LaZrC4 (space group C2/m)
functional: DFT (PBE)
unit cell volume: 166.1 Å³
number of atoms in the cell: 12

RhTaO4 (space group I41md)
functional: DFT (r2SCAN)
unit cell volume (24 atoms): 269.2 Å³

AlB2N3 (space group P-3m1)
functional: PBE+D3(BJ)
volume of the conventional unit cell (12 atoms): 130.0 Å³

CoNi2Cu (space group R-3m)
functional: DFT (r2SCAN)
unit-cell volume (hexagonal axes, Z = 3): 129.4 Å³

Co2Pd (space group P-3m1)
functional: MACE-MPA-0 (machine-learned potential)
volume of the conventional unit cell: 37.95 Å³
number of formula units Z: 1

chalcopyrite cadmium germanium diphosphide (space group I-42d)
functional: LAK
conventional cell volume: 375.4 Å³
number of formula units Z: 4

Sc3CoRuNi (space group I4/mmm)
functional: DFT (r2SCAN)
remark: doubtful: a missing or small moment may come from starting with too little spin, or none
conventional cell volume (Z = 4): 374.7 Å³

strontium dibromide (space group Pnma)
functional: DFT (r2SCAN)
unit cell volume: 421.9 Å³
number of atoms in the cell: 12

Pb2Sn2SeS3 (space group I4/mmm)
functional: DFT (r2SCAN)
unit cell volume: 421.8 Å³
number of formula units Z: 2
volume per atom: 26.36 Å³

FeRhPt4 (space group Amm2)
functional: HISS
remark: doubtful
unit cell volume: 177.0 Å³
number of formula units Z: 2
volume per atom: 14.75 Å³

Sc4AsTe3 (space group Cmmm)
functional: r²SCAN+rVV10
volume of the unit cell (Z = 2): 385.1 Å³

pyrophanite (manganese metatitanate) (space group R-3)
functional: rigid-ion Morse (force field)
remark: not the ground state
unit-cell volume (hexagonal axes, Z = 6): 336.5 Å³

La6In2N (space group Fm-3m)
functional: DFT (r2SCAN)
unit-cell volume: 1092 Å³
number of atoms in the cell: 36
volume per atom: 30.34 Å³

In (space group Fm-3m)
functional: r²SCAN+D3(BJ)
cell volume (4 atoms): 101.7 Å³

Ba7Sr8Pd(O2)16 (space group P1)
functional: r²SCAN0
unit cell volume: 734.9 Å³
number of formula units Z: 1

Ta4GaTe4S4 (space group F-43m)
functional: hybrid DFT (HSE06)
cell volume: 1282 Å³
number of formula units Z: 4